DFT results

PbSiCSn [P3m1, No. 156] by PBE -> volume of the unit cell 170.2 Å³, number of formula units Z 2
K$_4$Sb$_2$S$_7$ [Fmm2, No. 42] by r2SCAN+rVV10 -> volume of the unit cell 1527 Å³, number of formula units Z 4
barium lanthanum chromium sulfide BaLa$_2$CrS$_5$ [I4/mcm, No. 140] by PBE -> volume of the unit cell 876.6 Å³, number of atoms in the cell 36
barium silver tantalum oxide Ba$_2$AgTaO$_5$ [P2$_1$/m, No. 11] by r2SCAN -> volume of the unit cell 308.9 Å³, number of formula units Z 2
tungsten rhenium boride WRe$_3$B$_8$ [Imm2, No. 44] by PET-OMAD-S (machine-learned potential) -> volume of the unit cell 217.6 Å³, number of atoms in the cell 24
ThCr2Si2-type ErFe2Ge2 by SevenNet-l3i5 (machine-learned potential) -> volume of the unit cell (10 atoms) 159.0 Å³
zirconium vanadium copper silicide ZrVCu$_2$Si$_4$ [P4mm, No. 99] by r2SCAN -> volume of the unit cell 111.9 Å³, number of atoms in the cell 8
ScIn2S4 [Imma] by PBEsol -> volume of the unit cell 639.7 Å³, number of atoms in the cell 28, volume per atom 22.85 Å³
Re [Fm-3m] by EAM (force field) -> volume of the unit cell (4 atoms) 59.17 Å³
Au2Pb3 [P63/mmc] by HISS -> volume of the unit cell 267.7 Å³, number of atoms in the cell 10, volume per atom 26.77 Å³
barium yttrium protactinium oxide Ba$_2$YPaO$_6$ [Fm$\bar{3}$m, No. 225] by MACE-MPA-0 (machine-learned potential) -> volume of the unit cell 699.5 Å³, number of formula units Z 4
Ga$_4$InPAs$_4$ [R3m, No. 160] by PBEsol -> volume of the unit cell (hexagonal axes) 695.7 Å³, number of formula units Z 3